Calculated properties

Ge–Te–Se–S glass (14 at.% Ge, 34 at.% Te, 30 at.% Se and 22 at.% S) / r2SCAN+rVV10 (remark: a learned potential made the glass) / mass per unit volume 4.45 g/cm3
orthorhombic CaSiSr (space group Pnma, #62) / DFT-r2SCAN / theoretical density 2.85 g/cm3 / decomposition energy ΔE_d (compound minus competing phases) -20 meV atom⁻¹ / cohesive energy 3.40 eV per atom